When MnGeSe3 (#11) is calculated with r2SCAN+rVV10, the net magnetisation M of the isolated layer is 3.3 μB per formula unit, the geometric thickness of one layer (without vdW radii) is 6.20 angstrom, the interlayer spacing in the crystal is 9.21 angstrom and the min. interlayer contact length is 3.74 angstrom.

When CrInF6 (#12) is calculated with r2SCAN+U+rVV10, the net magnetisation M of the isolated layer is 3 μB per formula unit, the geometric thickness of one layer (without vdW radii) is 2.52 angstrom, the interlayer spacing in the crystal is 4.04 angstrom and the min. interlayer contact length is 2.80 angstrom.

When V3Br7Cl (#156) is calculated with r2SCAN+U+rVV10, the net magnetisation M of the isolated layer is 7 μB per formula unit, the geometric thickness of one layer (without vdW radii) is 2.94 angstrom, the layer strain upon isolation from the bulk is 0.0 %, the interlayer spacing in the crystal is 6.03 angstrom and the min. interlayer contact length is 3.76 angstrom.

When C14H16FeN2O6 (P21/c) is calculated with r2SCAN+rVV10, the net magnetisation M of the isolated layer is 4 μB per formula unit, the geometric thickness of one layer (without vdW radii) is 6.76 angstrom, the interlayer spacing in the crystal is 5.52 angstrom and the min. interlayer contact length is 1.70 angstrom.

We ran r2SCAN+rVV10 on NbHfTe4 (#12) and found that its net magnetisation M of the isolated layer is 0.89 μB per formula unit, its geometric thickness of one layer (without vdW radii) is 3.59 angstrom, its interlayer spacing in the crystal is 6.81 angstrom and its min. interlayer contact length is 3.89 angstrom.